Task: estimate the r2SCAN+rVV10 result for intermetallic BaMgSnBi in No. 129.
Answer: cell volume V (Z = 2) 268.2 Å³

Q: What does DFT-r2SCAN give for Sr(O₂)₂ in No. 71?
A: The unit cell volume is 139.9 Å³, the number of atoms in the cell is 10 and the volume per atom is 13.99 Å³.